Q: What does PBE+D3(BJ) give for a 2D sheet of orthorhombic antimony(III) sulfide (space group Pnma) (layer count 1)?
A: The cleavage energy is 0.58 J m⁻².

Q: What does PBE+D3(BJ) give for a 2D sheet of monoclinic Hf2S3Se3Zr (space group Cm) (layer count 1)?
A: The cleavage energy is 0.41 J m⁻².

Q: What does PBE+D3(BJ) give for a 2D sheet of rhombohedral tantalum(IV) sulfide (space group R-3m) (layer count 1)?
A: The cleavage energy is 0.56 J m⁻².

Task: estimate the PBE+D3(BJ) result for a 2D sheet of monoclinic gallium(II) telluride (space group C2/m) (layer count 1).
Answer: cleavage energy 0.32 J m⁻²

Task: estimate the PBE+D3(BJ) result for a 2D sheet of trigonal HfSSe (space group P3m1) (4-layer slab).
Answer: cleavage energy 0.44 J m⁻²

Task: estimate the DFT-LDA result for a 2D sheet of rhombohedral BiSSbTe2 (space group R3m) (layer count 1).
Answer: cleavage energy 0.34 J m⁻²

Task: estimate the PBE+D3(BJ) result for a 2D sheet of rhombohedral BiS3Sb (space group R3m) (layer count 1).
Answer: cleavage energy 0.35 J m⁻²

Q: What does optB88-vdW give for a 2D sheet of rhombohedral BaClPSn (space group R3m) (2-layer slab)?
A: The cleavage energy is 0.41 J m⁻².

Q: What does PET-OMat-S+D3(BJ) (machine-learned potential) give for a 2D sheet of monoclinic SSb2SeTe (space group P2/m) (3-layer slab)?
A: The cleavage energy is 0.35 J m⁻².

Q: What does rVV10 give for a 2D sheet of 3R-molybdenum(IV) telluride (3-layer slab)?
A: The cleavage energy is 0.46 J m⁻².

Task: estimate the PET-MAD-S 1.6+D3(BJ) (machine-learned potential) result for a sheet of BiSbTe2Se (space group R3m) (2 layers).
Answer: cleavage energy 0.40 J m⁻²

Q: What does PBE+D3(BJ) give for a 2D sheet of hexagonal indium(II) sulfide (space group P6_3/mmc) (4-layer slab)?
A: The cleavage energy is 0.30 J m⁻².

Q: What does PET-OMAD-S+D3(BJ) (machine-learned potential) give for a 2D sheet of trigonal platinum(IV) sulfide (space group P-3m1) (3-layer slab)?
A: The cleavage energy is 0.97 J m⁻².

Q: What does rev-vdW-DF2 give for a 2D sheet of orthorhombic germanium monoselenide (3-layer slab)?
A: The cleavage energy is 0.51 J m⁻².

Q: What does PET-MAD-S 1.6+D3(BJ) (machine-learned potential) give for a sheet of BiSbTe3 (space group R3m) (3 layers)?
A: The cleavage energy is 0.35 J m⁻².

Task: estimate the MACE-MPA-0+D3(BJ) (machine-learned potential) result for a 2D sheet of monoclinic Bi3SbTe6 (space group Pm) (2-layer slab).
Answer: cleavage energy 0.49 J m⁻²

Task: estimate the DFT-LDA result for a 2D sheet of monoclinic S2Se4Sn3 (space group Cm) (2-layer slab).
Answer: cleavage energy 0.21 J m⁻²

Task: estimate the DFT-LDA result for a 2D sheet of orthorhombic boron monophosphide (space group Fmm2) (2-layer slab).
Answer: cleavage energy 0.14 J m⁻²

Task: estimate the PBE+D3(BJ) result for a sheet of beta-GaSe (space group P63/mmc) (1 layer).
Answer: cleavage energy 0.30 J m⁻²

Task: estimate the PBEsol+D3 result for a 2D sheet of orthorhombic MgO4Sn3 (space group Amm2) (2-layer slab).
Answer: cleavage energy 0.65 J m⁻²

Task: estimate the rev-vdW-DF2 result for a 2D sheet of 1T-germanium(II) iodide (2-layer slab).
Answer: cleavage energy 0.24 J m⁻²

Q: What does rev-vdW-DF2 give for a 2D sheet of 2H graphite (carbon) (layer count 1) (remark: doubtful: differences from other cells or methods may come from unequal k-meshes, smearings or other settings)?
A: The cleavage energy is 0.39 J m⁻².

Task: estimate the PBEsol+D3 result for a 2D sheet of rhombohedral GaSbSe2Te (space group R3m) (3-layer slab) (remark: doubtful: it includes the strain energy of another functional's geometry).
Answer: cleavage energy 0.53 J m⁻²

Q: What does PBE+D3(BJ) give for a sheet of NbSTe (space group R3m) (2 layers)?
A: The cleavage energy is 0.64 J m⁻².